{"compound": "ZrSc₇", "space_group": "Pmm2", "method": "r2SCAN", "states at the Fermi level [per eV per atom]": 0.85}
{"compound": "GaZn₇Pt₄", "space_group": "P-1", "method": "r2SCAN", "states at the Fermi level [per eV per atom]": 0.26}
{"compound": "ZnPt₂Hf", "space_group": "Pmmn", "method": "r2SCAN", "states at the Fermi level [per eV per atom]": 0.30}
{"compound": "Al₂Ag₂Sr", "space_group": "I4/mmm", "method": "r2SCAN", "states at the Fermi level [per eV per atom]": 0.47}
{"compound": "BiNi₈Sc₃", "space_group": "P3m1", "method": "r2SCAN", "states at the Fermi level [per eV per atom]": 0.65}
{"compound": "Rh₂Lu₂O₇", "space_group": "Fd-3m", "method": "r2SCAN", "states at the Fermi level [per eV per atom]": 0.25}
{"compound": "GaBa₂Ge", "space_group": "Amm2", "method": "r2SCAN", "states at the Fermi level [per eV per atom]": 0.40}
{"compound": "Pt₁₂FeTi₃", "space_group": "P4/mmm", "method": "r2SCAN", "states at the Fermi level [per eV per atom]": 0.34}
{"compound": "HgCa₂Sb", "space_group": "Amm2", "method": "r2SCAN+rVV10", "states at the Fermi level [per eV per atom]": 0.22}
{"compound": "Ga₂Ni₅Ti", "space_group": "I4/mmm", "method": "r2SCAN", "states at the Fermi level [per eV per atom]": 0.28}
{"compound": "AgCuLaCa", "space_group": "F-43m", "method": "r2SCAN", "states at the Fermi level [per eV per atom]": 0.74}
{"compound": "PdIrCo₂", "space_group": "P4/mmm", "method": "r2SCAN", "states at the Fermi level [per eV per atom]": 0.74}
{"compound": "CuMg₃Ca₄", "space_group": "P4/mmm", "method": "r2SCAN", "states at the Fermi level [per eV per atom]": 0.78}
{"compound": "In₄Pd₄Ba", "space_group": "I4/m", "method": "r2SCAN", "states at the Fermi level [per eV per atom]": 0.40}
{"compound": "NiLa₄Ge₂", "space_group": "P2₁/m", "method": "r2SCAN", "states at the Fermi level [per eV per atom]": 0.47}
{"compound": "ReHo₂C₂", "space_group": "Pnma", "method": "r2SCAN", "states at the Fermi level [per eV per atom]": 0.37}
{"compound": "CaTaVIr2", "space_group": "I-4m2", "method": "r2SCAN", "states at the Fermi level [per eV per atom]": 0.67}
{"compound": "MgPt2Cu", "space_group": "I4/mmm", "method": "r2SCAN", "states at the Fermi level [per eV per atom]": 0.34}
{"compound": "Pd₉MnCr₂", "space_group": "P4/mmm", "method": "r2SCAN", "states at the Fermi level [per eV per atom]": 1.16}
{"compound": "Sc3Ru3Ga2B", "space_group": "P-62m", "method": "r2SCAN", "states at the Fermi level [per eV per atom]": 0.38}
{"compound": "LaNiAl11", "space_group": "C2/m", "method": "r2SCAN", "states at the Fermi level [per eV per atom]": 0.43}
{"compound": "Mg4Rh5Ga", "space_group": "P4/mmm", "method": "r2SCAN", "states at the Fermi level [per eV per atom]": 0.40}
{"compound": "Ir₂Rh₇", "space_group": "P-31m", "method": "r2SCAN", "states at the Fermi level [per eV per atom]": 1.09}
{"compound": "Ti5Ta2Co2Zn", "space_group": "P4/mbm", "method": "r2SCAN", "states at the Fermi level [per eV per atom]": 0.70}
{"compound": "KZr2F8", "space_group": "C2/m", "method": "r2SCAN", "states at the Fermi level [per eV per atom]": 0.26}
{"compound": "ZrSc₃", "space_group": "P-6m2", "method": "r2SCAN", "states at the Fermi level [per eV per atom]": 0.90}
{"compound": "Ga₃RhRu₂Sc₃", "space_group": "P-62m", "method": "r2SCAN", "states at the Fermi level [per eV per atom]": 0.60}
{"compound": "Ba2PtZn3Ga4", "space_group": "P-4m2", "method": "r2SCAN", "states at the Fermi level [per eV per atom]": 0.41}
{"compound": "Ga₁₀MnY₂", "space_group": "I4/mmm", "method": "r2SCAN", "states at the Fermi level [per eV per atom]": 0.26}
{"compound": "SnMg₄", "space_group": "Imma", "method": "r2SCAN", "states at the Fermi level [per eV per atom]": 0.36}
{"compound": "RuSn", "space_group": "Pm-3m", "method": "r2SCAN", "states at the Fermi level [per eV per atom]": 0.17}
{"compound": "InRh₂Zr₂", "space_group": "P4/mbm", "method": "r2SCAN", "states at the Fermi level [per eV per atom]": 0.59}